DFT results

Within DFT-HSE06, Ta2Cu (P21/m) is found to have an E_f of 0.11 eV per atom.
Within r2SCAN+rVV10 and r2SCAN, BaCaMgSbP (Cmc2_1) is found to have a maximum thickness-shear-mode (TSM) coupling coefficient k² of 11.0 %, a maximum e31,f of a clamped film of 1.07 C/m² and a highest piezoelectric harvester figure of merit of 7.7 GPa.
Within r2SCAN+rVV10 with HSE06 band edges, trigonal La2O3 (0001) on top of monoclinic ZnSiO3 (100) is found to have a hole barrier from La2O3 into ZnSiO3 of 1.18 eV and an electron barrier from ZnSiO3 into La2O3 of 0.91 eV.
Within HSE06+SOC, Mg3Nb6O11 (magnesium niobium oxide) (P-3m1) is found to have an intrinsic electrical conductivity divided by the relaxation time at 600 K of 8.8e-05 ×10¹⁸ per Ω m s and an intrinsic electrical conductivity divided by the relaxation time at 900 K of 0.0074 ×10¹⁸ per Ω m s.
intermetallic Sc3CuSn3 (C2/m) was studied in DFT-r2SCAN, where its net spin moment with SOC equals 0.24 μB per formula unit.
K2PtC2 (P-3m1) (at 300 K) was studied in DFT-r2SCAN, where its third-order anharmonic force in classically sampled thermal configurations as a percent of the harmonic force equals 17, its % of heat-carrying phonon scattering from 4ph processes equals 22 and its percent of lattice heat conduction due to interband phonon tunneling equals 2.
RbAg2IBr6 (P1) was studied in r2SCAN+rVV10, where its V/N equals 33.4 Å³/atom.
intermetallic SrMg2Ga (Cmcm) was studied in DFT-r2SCAN, where its ρλ along the worst axis equals 27.2 ×10⁻¹⁶ Ω m².
Fe2(PO4)3 (R-3c) was studied in r2SCAN+U, where its calculated energy gap for the semiconducting spin direction equals 7.07 eV.
Within DFT-r2SCAN, intermetallic BaPtGa4 (Cmcm) is found to have a mean Ba Bader volume of 24.4 Å3, a mean Pt Bader volume of 24.1 Å3 and a mean Ga Bader volume of 19.7 Å3.
intermetallic CrRh5Cu2 (I4/mmm) was studied in DFT-r2SCAN, where its CIELAB lightness L* equals 88, its a* (CIELAB colour) equals 1, its color parameter b* equals 2 and its C* value in CIELAB color space equals 2.
MgPtAsO6 (P-31c) was studied in DFT-HSE06, where its calculated single-spin-channel band gap equals 4.53 eV.
Within DFT-r2SCAN, intermetallic LaMg8Ni4 (I4/mmm) is found to have an interband imaginary permittivity ε″ at 3 eV of 10 and an interband imaginary permittivity ε″ at 5 eV of 4.4.
Within PBE0, a pair made of tantalum substituting for hafnium and lanthanum substituting for hafnium in ferroelectric orthorhombic HfO2 (remark: some electrons of La_Hf–Ta_Hf(-4) may be the host's own; La_Hf–Ta_Hf(-4) may not be converged; some electrons of Ta_Hf(-3) may be the host's own) is found to have a complex binding energy (La_Hf⁻ + Ta_Hf³⁻ ⇌ (La_Hf-Ta_Hf)⁴⁻, positive = bound) of 0.01 eV.
Within r2SCAN+rVV10, Ta2PtS6 (tantalum platinum sulfide) (C2/m) is found to have an interband imaginary permittivity ε″ at 0.5 eV of 11, an interband imaginary permittivity ε″ at 0.75 eV of 6.6, an interband imaginary permittivity ε″ at 1 eV of 2.7, an interband imaginary permittivity ε″ at 1.25 eV of 2.1, an interband imaginary permittivity ε″ at 1.5 eV of 2.7 and an interband imaginary permittivity ε″ at 2 eV of 3.8.
Cu2AuAsTe4 (I-42m) was studied in r2SCAN+rVV10, where its theoretical density equals 6.92 g/cm3, its ΔE vs. competing phases equals 61 meV per atom, its atomisation energy per atom equals 3.15 eV per atom and its total DOS at the Fermi energy equals 0.22 per eV per atom.